First-principles data

[r2SCAN] SrCa3Zn8 in No. 160: formation energy = -0.24 eV/atom
[r2SCAN] NaCuHfTeSe2 in No. 63: formation energy = -1.08 eV/atom
[r2SCAN] InNbO3 in No. 148: formation energy = -2.29 eV/atom
[r2SCAN] Ca2PdAu3Ga4 in No. 115: formation energy = -0.65 eV/atom
[PET-OMat-S (machine-learned potential)] BaRhGeSi2 in No. 107: formation energy = -0.52 eV/atom
[r2SCAN] RaPr2PdO5 in P4/mbm: formation energy = -2.80 eV/atom
[r2SCAN] BaAgZnO3 in No. 14: formation energy = -1.51 eV/atom
[r2SCAN] BaMo2O6 in No. 63: formation energy = -2.47 eV/atom
[r2SCAN] CuAgP4 in No. 7: formation energy = -0.08 eV/atom
[r2SCAN+rVV10] Tl4Ge8S3 in No. 164: formation energy = -0.19 eV/atom
[r2SCAN] MoGa2B in No. 63: formation energy = -0.22 eV/atom
[r2SCAN] Ba3SrPu2O9 in No. 12: formation energy = -3.12 eV/atom
[r2SCAN] Sc3RhInGa2Ge2 in No. 38: formation energy = -0.79 eV/atom
[HSE06+D3(BJ)] C16H4F6P2Se2 in P-1: formation energy = -0.25 eV/atom
[r2SCAN] MnRhTiSe4 in No. 8: formation energy = -0.91 eV/atom
[r2SCAN] Ti4AuGeC2 in No. 187: formation energy = -0.82 eV/atom
[PBEsol] TaNbC2 in No. 166: formation energy = -0.65 eV/atom
[OFR2] SrMgLi2Ga2 in P-3m1 (remark: doubtful: it includes the strain energy of another functional's geometry): formation energy = -0.27 eV/atom
[MS2] LiBaB9O15 in No. 167: formation energy = -2.58 eV/atom
[r2SCAN+D3(BJ)] Na2SiSeO6 in No. 146: formation energy = -1.82 eV/atom
[r2SCAN] Y2Rh5Zn2In in No. 127: formation energy = -0.66 eV/atom
[TM] Li4SiGeTe6 in No. 25, 2 + 2 superlattice (remark: doubtful: it includes the strain energy of another functional's geometry): formation energy = -0.50 eV/atom
[r2SCAN+rVV10] Tl3Hg2USe6 in No. 12: formation energy = -0.65 eV/atom
[r2SCAN] Ni3Pt2Al4 in No. 12: formation energy = -0.75 eV/atom
[r2SCAN+rVV10] GaAl3O6 in No. 2: formation energy = -3.04 eV/atom
[r2SCAN+U] NaFeAs2O7 in No. 14: formation energy = -1.65 eV/atom
[r2SCAN+rVV10] α-cristobalite germanium oxide in No. 92: formation energy = -1.78 eV/atom; vs measured: GeO2 (phase not stated): formation enthalpy -538 kJ/mol (298 K)
[r2SCAN] Hf2Ti3Bi in No. 69: formation energy = -0.05 eV/atom
[r2SCAN] Ni3Ga2Ge in Imma: formation energy = -0.37 eV/atom
[r2SCAN] Tl2FeSnTe4 in No. 121: formation energy = -0.25 eV/atom
[SevenNet-0 (machine-learned potential)] ZnNi2Sb in No. 225: formation energy = -0.11 eV/atom
[r2SCAN] Y2HfO5 in No. 63: formation energy = -3.82 eV/atom